1. Mn2Co2NiRhGa2 [P-4m2, tetragonal]: r2SCAN elastic tensor component C11 326 GPa, elastic tensor component C12 59.0 GPa, elastic tensor component C13 151 GPa, elastic tensor component C33 233 GPa, elastic tensor component C44 134 GPa, elastic tensor component C66 47.1 GPa